1. Ag2Mg9Ca (space group I41/amd): r2SCAN interband ε2 (3 eV) 4.9, interband ε2 (5 eV) 1.4